| Formula | Space group | Theory | Result |
|---|---|---|---|
| Mg<sub>2</sub>Hf<sub>2</sub>Zr | I4/mmm | PBEsol | volume of the conventional unit cell 217.8 Å³; number of formula units Z 2 |
| RbPbTe2 | I4/mcm | r²SCAN | volume of the conventional unit cell 616.2 Å³; number of formula units Z 4 |
| Ca6Cu2AuBi3 | Immm | r²SCAN | volume of the conventional unit cell (Z = 2) 641.9 Å³ |
| YLuBi | P4/nmm | PBEsol | volume of the conventional unit cell 165.8 Å³; number of formula units Z 2 |